Calculated properties

We ran r²SCAN, harmonic on Be3In2Te4 (I-4m2) and found that its first phonon bandgap edge ratio f_upper/f_lower from r2SCAN (1 when no gap exists) is 2.40, its zero-point energy (ZPE) calculated with r2SCAN is 38.6 meV/atom and its r2SCAN phonon entropy S_ph(298 K) is 312.3 J/(mol K).

When TaVAl (Imma) is calculated with DFT (r2SCAN), the cohesive energy is 5.66 eV/atom, the DOS at E_F is 0.65 per eV per atom, the γ_bare is 4.62 mJ/(mol K²), the mass density is 9.29 g cm⁻³ and the formation energy with SOC is -0.257 eV/atom.

We ran PBEsol+DMFT on WCo (P-1) and found that its electronic specific heat coefficient C_el/T is 4.698 mJ/(mol K²).

We ran PBEsol+DMFT on PtCu5Ni (P1) and found that its electronic specific heat coefficient C_el/T is 8.806 mJ/(mol K²).

When MgAgAs-type HoAuSn is calculated with DFT (r2SCAN), the molar heat capacity at constant volume at 50 K is 35.7 J/(mol K), the molar heat capacity at constant volume at 100 K is 60.3 J/(mol K), the molar heat capacity at constant volume at 200 K is 70.8 J/(mol K), the molar heat capacity at constant volume at 298 K is 72.9 J/(mol K), the molar heat capacity at constant volume at 600 K is 74.4 J/(mol K) and the molar heat capacity at constant volume at 1000 K is 74.7 J/(mol K).

We ran PBEsol+DMFT on LaTiPt2Zn (I-4m2) and found that its electronic specific heat coefficient C_el/T is 16.865 mJ/(mol K²).

We ran DFT (r2SCAN) on Cu3Hf3S8 (R-3m) and found that its energy above the hull (EAH) is 23 meV/atom, its cohesive energy is 5.12 eV/atom, its DOS at E_F is 0.26 per eV per atom, its γ_bare is 8.5 mJ/(mol K²), its mass density is 6.00 g cm⁻³ and its formation energy with SOC is -1.234 eV/atom.

We ran r²SCAN+rVV10 on CsNiPu2Se4 (Cmcm) and found that its energy above the hull (EAH) is 30 meV/atom, its cohesive energy is 4.52 eV/atom, its DOS at E_F is 0.33 per eV per atom, its γ_bare is 6.24 mJ/(mol K²), its mass density is 7.44 g cm⁻³ and its formation energy with SOC is -1.509 eV/atom.